r2SCAN meta-GGA gives Sr2MgIn8 in P4/mmm an E above hull of 93 meV/atom, a cohesive energy Ec of 2.52 eV/atom, a DOS at EF of 0.46 per eV per atom, a bare electronic specific heat coefficient γ of 12.0 mJ/(mol K²) and a density ρ of 6.07 g cm⁻³.
r²SCAN+rVV10 gives In2Po3 in Imm2 an E above hull of 8 meV/atom, a cohesive energy Ec of 2.78 eV/atom, a DOS at EF of 0.015 per eV per atom, a bare electronic specific heat coefficient γ of 0.15 mJ/(mol K²), a density ρ of 7.40 g cm⁻³ and an E_form (SOC) of -0.196 eV/atom.
r2SCAN meta-GGA predicts that Ca2AgGa3Ge4 in P-4m2 has an E above hull of 130 meV/atom, a cohesive energy Ec of 3.38 eV/atom, a DOS at EF of 0.27 per eV per atom, a bare electronic specific heat coefficient γ of 6.3 mJ/(mol K²) and a density ρ of 5.50 g cm⁻³.
r²SCAN+rVV10 gives Tl5CeSe4 in C2/m an E above hull of 16 meV/atom, a cohesive energy Ec of 3.56 eV/atom, a DOS at EF of 0.24 per eV per atom, a bare electronic specific heat coefficient γ of 5.7 mJ/(mol K²), a density ρ of 7.88 g cm⁻³ and an E_form (SOC) of -0.822 eV/atom.
r2SCAN meta-GGA predicts that Y5Pd4Zn in P4/mmm has an E above hull of 28 meV/atom, a cohesive energy Ec of 4.63 eV/atom, a DOS at EF of 0.61 per eV per atom, a bare electronic specific heat coefficient γ of 14.4 mJ/(mol K²) and a density ρ of 7.18 g cm⁻³.
r2SCAN meta-GGA predicts that Tb2Co2I in P63/mmc has an E above hull of 0.0 meV/atom, a DOS at EF of 0.44 per eV per atom, a bare electronic specific heat coefficient γ of 5.15 mJ/(mol K²), a density ρ of 7.99 g cm⁻³, a total moment (4f moments not included) of 2.75 μB per formula unit and an E_form (SOC) of -0.618 eV/atom.
r2SCAN meta-GGA gives La2ScIn3 in P4/mmm an E above hull of 29 meV/atom, a cohesive energy Ec of 3.78 eV/atom, a DOS at EF of 0.60 per eV per atom, a bare electronic specific heat coefficient γ of 8.40 mJ/(mol K²) and a density ρ of 6.62 g cm⁻³.
r2SCAN meta-GGA predicts that Pd2ZrIn in Fm-3m has an E above hull of 0.0 meV/atom, a cohesive energy Ec of 4.82 eV/atom, a DOS at EF of 0.65 per eV per atom, a bare electronic specific heat coefficient γ of 6.16 mJ/(mol K²) and a density ρ of 9.76 g cm⁻³.
r2SCAN meta-GGA gives Y6Pd2Ag in Immm an E above hull of 20 meV/atom, a cohesive energy Ec of 4.45 eV/atom, a DOS at EF of 0.95 per eV per atom, a bare electronic specific heat coefficient γ of 20.16 mJ/(mol K²) and a density ρ of 5.99 g cm⁻³.
r²SCAN+rVV10 predicts that In2S in P31m has an E above hull of 79 meV/atom, a cohesive energy Ec of 3.18 eV/atom, a DOS at EF of 0.11 per eV per atom, a bare electronic specific heat coefficient γ of 0.81 mJ/(mol K²) and a density ρ of 5.85 g cm⁻³. Measurements on In2S (phase not stated) find a density of 5.87 g/cm³.
r2SCAN meta-GGA gives ZrNiAuIn in F-43m an E above hull of 102 meV/atom, a cohesive energy Ec of 4.46 eV/atom, a DOS at EF of 0.48 per eV per atom, a bare electronic specific heat coefficient γ of 4.52 mJ/(mol K²), a density ρ of 10.94 g cm⁻³ and an E_form (SOC) of -0.437 eV/atom.
r2SCAN meta-GGA predicts that Pr2B5 in C2/c has an E above hull of 0.0 meV/atom, a DOS at EF of 0.26 per eV per atom, a bare electronic specific heat coefficient γ of 4.34 mJ/(mol K²), a density ρ of 5.70 g cm⁻³ and a total moment (4f moments not included) of 0.27 μB per formula unit.
r2SCAN meta-GGA gives Mn2Pt9Al in P4/mmm an E above hull of 8 meV/atom, a cohesive energy Ec of 5.68 eV/atom, a DOS at EF of 0.75 per eV per atom, a bare electronic specific heat coefficient γ of 21.2 mJ/(mol K²), a density ρ of 17.62 g cm⁻³ and an E_form (SOC) of -0.556 eV/atom.
r2SCAN meta-GGA predicts that La2Ni3AgSn4 in P-4m2 has an E above hull of 34 meV/atom, a cohesive energy Ec of 4.32 eV/atom, a DOS at EF of 0.50 per eV per atom, a bare electronic specific heat coefficient γ of 11.8 mJ/(mol K²), a density ρ of 8.11 g cm⁻³ and an E_form (SOC) of -0.544 eV/atom.
r2SCAN meta-GGA predicts that Mg2RhIn3 in Pmma has an E above hull of 0.0 meV/atom, a cohesive energy Ec of 3.01 eV/atom, a DOS at EF of 0.31 per eV per atom, a bare electronic specific heat coefficient γ of 4.32 mJ/(mol K²) and a density ρ of 6.52 g cm⁻³.
r2SCAN meta-GGA gives CoRh6Zn in C2/m an E above hull of 26 meV/atom, a cohesive energy Ec of 4.94 eV/atom, a DOS at EF of 0.81 per eV per atom, a bare electronic specific heat coefficient γ of 15.28 mJ/(mol K²) and a density ρ of 11.49 g cm⁻³.